Within sX-LDA, Hf2SnPtSe8 [P2/m] is found to have a density of states within about 0.4 eV of the Fermi level of 0.170 states/eV per atom. Within r2SCAN, La6Al2SiS14 [P3] is found to have a mean longitudinal polar phonon of 34 meV. matteuccite (NaHSO4·H2O) was studied in HSE06, where its calculated least direct gap equals 7.46 eV and its calculated band gap with spin-orbit coupling equals 7.46 eV. monoclinic RbTaO3 [C2/m] was studied in r2SCAN, where its formation energy equals -2.85 eV per atom. Sb at the Ge position (Sb_Ge) in TiGeO4 [Cmmm] was studied in DD-RSH-CAM (remark: further charges may be stable), where its transition level above valence band (+1/0) equals 3.59 eV. Within r2SCAN+rVV10, EuHI [P4/nmm] is found to have a layer electron affinity of 2.94 eV, a layer net moment of 7 μB per formula unit, a layer thickness between outermost nuclei of 5.69 Å, a layer strain when freed of -1.3 %, a layer spacing in the crystal of 8.33 Å and a shortest contact between layers of 4.13 Å. Within r2SCAN+U, Sr3CuFe2O8 [Pmm2] is found to have a shear modulus of 71.9 GPa, a Young's modulus of 184 GPa, a Poisson ratio of 0.28, a density of 5.53 g/cm³, a hydrostatic bulk modulus of 135 GPa and a universal anisotropy index of 0.60. BaAg2S2 [I41/amd] was studied in PET-OMat-S (machine-learned potential), where its lowest optical phonon at the zone centre (negative if imaginary) equals 23.22 cm⁻¹. Sm2CoGe2 [C2/m] was studied in r2SCAN, where its elastic constant (C11) equals 127 GPa, its elastic constant (C12) equals 60.1 GPa, its elastic constant (C13) equals 38.3 GPa, its elastic constant (C22) equals 172 GPa, its elastic constant (C23) equals 47.7 GPa and its elastic constant (C33) equals 161 GPa. AgZn3InS5 [P1] was studied in r2SCAN, where its strongest infrared line equals 237 cm-1, its strongest infrared line's intensity equals 353 km/mol, its total infrared intensity equals 2633 km/mol and its highest polar longitudinal frequency equals 352 cm-1. Hf2Pd3Au [P4mm] was studied in r2SCAN, where its interband ε2 (0.5 eV) equals 54, its interband ε2 (0.75 eV) equals 22, its interband ε2 (1 eV) equals 19, its interband ε2 (1.25 eV) equals 14, its interband ε2 (1.5 eV) equals 9.2 and its interband ε2 (2 eV) equals 6.9. Ga2AlAsSe3 [Cm] was studied in r2SCAN+rVV10, where its energy above hull equals 28 meV/atom, its cohesive energy equals 3.70 eV/atom and its density equals 4.71 g/cm³. Ti2NbGa [Cmcm] was studied in r2SCAN, where its bulk modulus equals 138 GPa. Sc6Ni5 [Immm] was studied in r2SCAN, where its plasma frequency equals 3.40 eV, its rms Fermi velocity equals 3.31 ×10⁵ m/s, its resistivity times mean free path equals 15.5 ×10⁻¹⁶ Ω m², its lowest plasma frequency equals 2.39 eV, its highest plasma frequency equals 4.24 eV and its resistivity times mean free path along best axis equals 10.7 ×10⁻¹⁶ Ω m². Sc6Rh7Ga16 [Fm-3m] was studied in r2SCAN, where its colour CIELAB (L*) equals 77, its colour CIELAB (a*) equals -2, its colour CIELAB (b*) equals 8 and its colour CIELAB (C*) equals 8. La at the Sr position (La_Sr) in Sr4As2O [I4/mmm] (site 4c at 0 0.5 0, in the growth that favours it most) was studied in r2SCAN+rVV10 with HSE06 band edges, where its formation energy with Fermi level in mid gap equals -0.46 eV. Within r2SCAN, Tc2O5 [C2/c] is found to have a mean Bader basin volume (Tc) of 9.7 Å³ and a mean Bader basin volume (O) of 11.5 Å³. Within r2SCANh, CdCl2-type CoCl2 (remark: in its own antiferromagnetic order) is found to have a magnetic moment of 0.00 μB per atom. Within r2SCAN+U, Na2NpPuCl8 [P2/m] is found to have a magnetisation of 0.033 T. Within r2SCAN, La4Pt2Ag5 [P2/m] is found to have an elastic constant (C44) of 23.8 GPa, an elastic constant (C55) of 20.1 GPa, an elastic constant (C66) of 19.5 GPa, an elastic constant (C15) of -6.7 GPa, an elastic constant (C25) of 1.1 GPa and an elastic constant (C35) of 6.0 GPa. Hole transport in ordered Hf0.75Ti0.25O2 [P-1] was studied in HSE06 + spin-orbit coupling, where its highest power factor over relaxation time (300 K) equals 14 ×10¹⁰ W/(m K² s), its highest power factor over relaxation time (600 K) equals 26 ×10¹⁰ W/(m K² s) and its highest power factor over relaxation time (900 K) equals 33 ×10¹⁰ W/(m K² s). Ta2AsTe [P-6m2] was studied in r2SCAN, where its bulk modulus equals 156 GPa. BiInSe3 [Cmc21] was studied in r2SCAN+rVV10, where its electrons per atom (filled shells, Se 4p) equals 4.5 and its band centre from the valence band top (filled shells, Se 4p) equals -2.22 eV. Within r2SCAN, AuO [I41/a] is found to have a volume of 14.3 Å³ per atom.